DFT results

ZnCdSe$_2$ (space group P-4m2); PBEsol; unit cell volume (4 atoms) 100.2 Å³
GaZn$_3$O$_4$ (space group I-42m); SevenNet-0 (machine-learned potential); unit cell volume 207.1 Å³; number of atoms in the cell 16; volume per atom 12.95 Å³